{"compound": "La2Fe2O3S2", "space_group": "I4/mmm, No. 139", "method": "r2SCAN meta-GGA", "isochoric heat capacity CV at T = 50 K [J/(mol K)]": 46.8, "isochoric heat capacity CV at T = 100 K [J/(mol K)]": 111.6, "isochoric heat capacity CV at T = 200 K [J/(mol K)]": 173.7, "isochoric heat capacity CV at T = 298 K [J/(mol K)]": 198.0, "isochoric heat capacity CV at T = 600 K [J/(mol K)]": 216.9, "isochoric heat capacity CV at T = 1000 K [J/(mol K)]": 221.4}
{"compound": "Sr2Ag3Zn4In", "space_group": "P-4m2", "method": "r2SCAN meta-GGA", "energy above the convex hull [meV atom⁻¹]": 54, "cohesion energy [eV atom⁻¹]": 2.29, "density of states at the Fermi level [per eV per atom]": 0.52, "bare electronic specific heat coefficient γ [mJ/(mol K²)]": 12.3, "theoretical density [g/cm3]": 6.55}
{"compound": "ordered Hg0.5Cd0.5Po", "space_group": "R3m, No. 160", "method": "r²SCAN+rVV10", "energy above the convex hull [meV atom⁻¹]": 16, "cohesion energy [eV atom⁻¹]": 1.90, "density of states at the Fermi level [per eV per atom]": 0.01, "bare electronic specific heat coefficient γ [mJ/(mol K²)]": 0.04, "theoretical density [g/cm3]": 8.01, "E_form (SOC) [eV atom⁻¹]": -0.112}
{"compound": "B4 MgSe", "method": "r²SCAN, harmonic, at constant volume", "harmonic heat capacity CV at 298 K (r2SCAN) [J/(mol K)]": 45.8, "experimental value": "MgSe (rock salt, Fm-3m): heat capacity 47.98 J/(mol K) (298 K)"}
{"compound": "intermetallic La7Pt2Au2", "space_group": "Imm2, No. 44", "method": "r2SCAN meta-GGA", "energy above the convex hull [meV atom⁻¹]": 43, "cohesion energy [eV atom⁻¹]": 4.96, "density of states at the Fermi level [per eV per atom]": 0.95, "bare electronic specific heat coefficient γ [mJ/(mol K²)]": 24.6, "theoretical density [g/cm3]": 8.66, "E_form (SOC) [eV atom⁻¹]": -0.800}
{"compound": "scandium ruthenium aluminum germanide (Sc3RuAl3Ge2)", "space_group": "P-62m, No. 189", "method": "r2SCAN meta-GGA", "energy above the convex hull [meV atom⁻¹]": 0.0, "cohesion energy [eV atom⁻¹]": 4.95, "density of states at the Fermi level [per eV per atom]": 0.23, "bare electronic specific heat coefficient γ [mJ/(mol K²)]": 4.86, "theoretical density [g/cm3]": 4.90}
{"compound": "intermetallic LaYInSn", "space_group": "Amm2, No. 38", "method": "r2SCAN meta-GGA", "energy above the convex hull [meV atom⁻¹]": 64, "cohesion energy [eV atom⁻¹]": 4.19, "density of states at the Fermi level [per eV per atom]": 0.62, "bare electronic specific heat coefficient γ [mJ/(mol K²)]": 5.80, "theoretical density [g/cm3]": 6.31, "E_form (SOC) [eV atom⁻¹]": -0.771}
{"compound": "magnesium rhodium iridium oxide (Mg2RhIrO8)", "space_group": "Cmmm, No. 65", "method": "r2SCAN meta-GGA", "vib. entropy (50 K) [J/(mol K)]": 8, "vib. entropy (100 K) [J/(mol K)]": 37, "vib. entropy (200 K) [J/(mol K)]": 116, "vib. entropy (298 K) [J/(mol K)]": 192, "vib. entropy (600 K) [J/(mol K)]": 367, "vib. entropy (1000 K) [J/(mol K)]": 511}